Calculated properties

formula  symmetry  theory  remark  result
tetragonal Ti2ZrScAs2  I4mm, tetragonal  DFT-r2SCAN  -  median-to-maximum ratio of the plasma frequencies along the three principal axes 0.98; solar-weighted absorptance of a planar surface 46 %; daylight transmittance at a film thickness of 200 nm 0.00 %; localized surface plasmon resonance quality factor −ε1/ε2 at 555 nm 0.00; reflectivity R(λ = 555 nm) 50 %; ΔR between polarizations at 555 nm 4 points
Nb5SiB2 T2 phase  -  DFT-r2SCAN  -  median-to-maximum ratio of the plasma frequencies along the three principal axes 1; solar-weighted absorptance of a planar surface 44 %; daylight transmittance at a film thickness of 10 nm 21 %; localized surface plasmon resonance quality factor −ε1/ε2 at 350 nm 0.00; reflectivity R(λ = 350 nm) 49 %; ΔR between polarizations at 350 nm 3 points
trigonal Si2As2Te5  P-3m1, trigonal  r2SCAN+D4  only rough, in a semimetal  median-to-maximum ratio of the plasma frequencies along the three principal axes 1
ScNiGe  Pnma  DFT-r2SCAN  -  median-to-maximum ratio of the plasma frequencies along the three principal axes 0.71; solar-weighted absorptance of a planar surface 50 %; daylight transmittance at a film thickness of 10 nm 30 %; localized surface plasmon resonance quality factor −ε1/ε2 at 633 nm 0.00; reflectivity R(λ = 633 nm) 48 %; ΔR between polarizations at 633 nm 5 points
trigonal Pd12Th3Dy  P-3m1, trigonal  DFT-r2SCAN  -  median-to-maximum ratio of the plasma frequencies along the three principal axes 1; solar-weighted absorptance of a planar surface 53 %; daylight transmittance at a film thickness of 10 nm 21 %; localized surface plasmon resonance quality factor −ε1/ε2 at 633 nm 0.00; reflectivity R(λ = 633 nm) 46 %; ΔR between polarizations at 633 nm 11 points